Computed values

| Crystal | Symmetry | Functional | Compression modulus [GPa] |
|---|---|---|---|
| rhombohedral Al4 Fe2 Ni1 Pd1 | #166 | r2SCAN+rVV10 | 140 |
| cubic strontium hexafluorogermanate (SrGeF6) | #225 | r2SCAN meta-GGA | 55 |
| monoclinic F5 K2 Na1 Rb2 | #12 | PET-MAD-S 1.6+D3(BJ) (machine-learned potential) | 34 |
| monoclinic Au1 Fe1 Y4 | #15 | r2SCAN meta-GGA | 48 |
| monoclinic As2 Ca1 O8 V1 | #12 | r2SCAN+U | 70 |
| monoclinic lanthanum dititanate (La2Ti2O7) | #4 | r2SCAN+U | 150 |
| tetragonal Sb2 Ta5 V1 | #115 | r2SCAN meta-GGA | 196 |
| orthorhombic Ge1 Mo1 Sc1 | #62 | r2SCAN meta-GGA | 143 |
| tetragonal Hf1 Mn3 P2 | #107 | DFT (PBEsol) | 180 |
| orthorhombic Au1 Te3 Y4 | #65 | r2SCAN+rVV10 | 63 |
| monoclinic Al2 Be1 N4 Si1 | #7 | r2SCAN+rVV10 | 223 |
| orthorhombic Ga1 P3 Si1 | #62 | r2SCAN meta-GGA | 80 |